Calculated properties

crystal & space group & functional & result \\
\hline
tetragonal Fe4YAs2 & P42/mnm & DFT-PBE & volume of the conventional unit cell 201.7 Å³; number of formula units Z 2 \\
rhombohedral CaSnO3 (calcium metastannate) & R-3 & PET-OMAD-S (machine-learned potential) & volume of the conventional unit cell (hexagonal axes, Z = 6) 399.5 Å³; volume per atom 13.32 Å³ \\
PbDy4Te3 & Cmmm & DFT-r2SCAN & volume of the conventional unit cell 472.6 Å³; number of formula units Z 2 \\
monoclinic Sn4Cu3Au & P2/m & RPBE & volume of the conventional unit cell (8 atoms) 168.8 Å³ \\
triclinic Ti2ON2 & P1 & DFT-r2SCAN & volume of the conventional unit cell 419.6 Å³; number of atoms in the cell 40 \\
3R-TaS2 & R3m & r²SCAN+D3(BJ) & volume of the conventional unit cell (hexagonal axes) 174.8 Å³; number of atoms in the cell 9; volume per atom 19.42 Å³ \\
Hg4Hf5N4 & P-6m2 & DFT-r2SCAN & volume of the conventional unit cell (Z = 1) 210.6 Å³ \\
rhombohedral InCd2Ag4Pd & R-3m & PET-OMat-S (machine-learned potential) & volume of the conventional unit cell (hexagonal axes) 454.4 Å³; number of formula units Z 3 \\
rhombohedral AgCa2LiBr6 & R3 & DFT-HSE06 & volume of the conventional unit cell (hexagonal axes) 880.3 Å³; number of atoms in the cell 30; volume per atom 29.34 Å³ \\
orthorhombic ordered W1.5Mo0.5Si & Fmm2 & DFT-PBEsol & volume of the conventional unit cell 343.5 Å³; number of atoms in the cell 24 \\
hexagonal Ca3Ba & P63/mmc & DFT-r2SCAN & volume of the conventional unit cell 777.9 Å³; number of formula units Z 4 \\
monoclinic Th3K4O8 & C2/m & DFT-PBE & volume of the conventional unit cell 609.9 Å³; number of formula units Z 2 \\
monoclinic Al4SiGe3P4 & Cm & r²SCAN+SOC & volume of the conventional unit cell 508.4 Å³; number of formula units Z 2 \\
monoclinic TlSeS & C2 & r²SCAN+rVV10 & volume of the conventional unit cell 322.7 Å³; number of atoms in the cell 12 \\
monoclinic VNb2SiGe5 & C2 & PET-MAD-S 1.6 (machine-learned potential) & volume of the conventional unit cell 276.0 Å³; number of atoms in the cell 18 \\
tetragonal Ag2SrGeS4 & I-42m & HSE06+D3 & volume of the conventional unit cell 343.2 Å³; number of formula units Z 2 \\
monoclinic TaScFeO5 & P21 & r²SCAN+U & volume of the conventional unit cell 412.5 Å³; number of formula units Z 4 \\
rhombohedral PbV3Mn4O12 & R-3 & PBE+U & volume of the conventional unit cell (hexagonal axes) 660.6 Å³; number of atoms in the cell 60 \\
tetragonal BaZrO3 (barium zirconium oxide) & I4/mcm & AM05 & volume of the conventional unit cell 293.9 Å³; number of atoms in the cell 20 \\
tetragonal Pd4MoW & P4/mmm & DFT-PBEsol & volume of the conventional unit cell 88.19 Å³; number of formula units Z 1 \\
trigonal GaScS3 & P3m1 & PBE+D3(BJ) & volume of the conventional unit cell (Z = 1) 104.7 Å³; volume per atom 20.93 Å³ \\
C4HN5 & P21/c & r²SCAN+D3(BJ)-ATM & volume of the conventional unit cell 494.2 Å³; number of formula units Z 4 \\
Tl3TaSe4 & I-43m & DFT-PBE & volume of the conventional unit cell (16 atoms) 522.0 Å³ \\
rhombohedral ordered Sc0.4In0.4Ga0.2N & R3m & PET-OMat-S (machine-learned potential) & volume of the conventional unit cell (hexagonal axes, 30 atoms) 353.4 Å³; volume per atom 11.78 Å³ \\